Formula & Symmetry & Method & Result \\
\hline
ZrSr$_6$O$_8$ & #225 & r2SCAN+D3(BJ) & unit cell volume 1033 Å³; number of atoms in the cell 60 \\
Ca6AuSb2 & P-62m & PET-OMat-S (machine-learned potential) & conventional cell volume 277.9 Å³; number of atoms in the cell 9; volume per atom 30.88 Å³ \\
SrGa$_2$S$_4$ (strontium thiogallate) & #70 & r2SCAN-L & volume of the conventional unit cell (224 atoms) 5293 Å³; volume per atom 23.63 Å³ \\
(NH$_4$)$_2$AlB$_5$O$_{10}$·4H$_2$O & #20 & r2SCAN & unit cell volume (152 atoms) 1351 Å³; volume per atom 8.890 Å³ \\